First-principles data

Mn2FeIn in F-43m by r²SCAN (remark: not the ground state) → magnetic moment per formula unit 10.20 μB
GdNi5 in P6/mmm by PBEsol → magnetic moment per formula unit 8.27 μB
ScHf3N2 in P-3m1 by r²SCAN → magnetic moment per formula unit 0.00 μB
Ca₅MgIr₂O₁₂ in P1 by r²SCAN (remark: another spin order may be lower) → magnetic moment per formula unit 6.01 μB